First-principles data

Q: What does r²SCAN give for L12 TiRh3?
A: The total magnetic moment per formula unit is 0.00 μB.